At the DFT-r2SCAN level, Sr3Rh4Ga2 in C2/m shows an imaginary dielectric function ε_2 (interband only) at 3 eV of 10 and an imaginary dielectric function ε_2 (interband only) at 5 eV of 3.6.
At the r2SCAN+rVV10 level, ZnIn2SnO6 in Pcca shows a density ρ of 6.90 g/cm3.
At the DFT-HSE06 level, the (100) surface of InAlSe2 in P-1 (14.8 Å film) (remark: doubtful: it includes the strain energy of another functional's geometry) shows a surface energy σ of 0.4 J/m².
At the r2SCAN+rVV10 level, single-layer WSi2N4/Cr(100) shows an unrelaxed interfacial cleavage energy of 1.262 J/m², an interface distance d of 2.191 Å, a WF of the contact of 4.119 eV and a vacuum level change (sheet-covered minus bare surface) of -0.960 eV.